Computed values

BaAuScSe$_{2}$S (Cmcm) / r²SCAN / volume 24.3 A^3/atom
Co$_{3}$Pd (P$\bar{6}$m2), magnetic ordering: ferromagnetic / PBEsol / volume 11.7 A^3/atom
Ni$_{2}$SnO$_{5}$ (P2/m) / r2SCAN+U+rVV10 / volume 11.2 A^3/atom
Y$_{2}$SnS$_{4}$ (C2/m) / r2SCAN+rVV10 / volume 26.1 A^3/atom
Li5Ni3Co2O10 (P-1) / r2SCAN+U / volume 8.3 A^3/atom
Ge3SiO8 (Cmmm) / PBEsol / volume 9.0 A^3/atom
SrCaAl$_{2}$ (Amm2) / PBEsol / volume 28.6 A^3/atom
BaPbS3 (Pnma) / r²SCAN / volume 26.1 A^3/atom